La3Pt4P4 (space group Immm, no. 71) by r2SCAN meta-GGA => reflectance at 450 nm 38 %, reflectance at 550 nm 42 %, reflectance at 633 nm 42 %, reflectance at 650 nm 43 %
Y2PdZn (space group P4/mmm, no. 123) by r2SCAN meta-GGA => reflectance at 450 nm 36 %, reflectance at 550 nm 45 %, reflectance at 633 nm 58 %, reflectance at 650 nm 59 %
V6W5Al (space group Immm, no. 71) by r2SCAN meta-GGA => reflectance at 450 nm 53 %, reflectance at 550 nm 56 %, reflectance at 633 nm 60 %, reflectance at 650 nm 61 %
Y2Ru5SiB2 (space group P4/mbm) by r2SCAN meta-GGA => reflectance at 450 nm 41 %, reflectance at 550 nm 40 %, reflectance at 633 nm 43 %, reflectance at 650 nm 44 %
HfRh5Zn4 (space group P4/mmm, no. 123) by r2SCAN meta-GGA => reflectance at 450 nm 46 %, reflectance at 550 nm 50 %, reflectance at 633 nm 51 %, reflectance at 650 nm 51 %
La3Pd4 (space group Cmcm) by r2SCAN meta-GGA => reflectance at 450 nm 41 %, reflectance at 550 nm 43 %, reflectance at 633 nm 51 %, reflectance at 650 nm 51 %
WPt2Ag (space group P4/mmm) by r2SCAN meta-GGA => reflectance at 450 nm 57 %, reflectance at 550 nm 58 %, reflectance at 633 nm 64 %, reflectance at 650 nm 65 %
Mg2CuIn (space group Amm2) by r2SCAN meta-GGA => reflectance at 450 nm 77 %, reflectance at 550 nm 73 %, reflectance at 633 nm 77 %, reflectance at 650 nm 77 %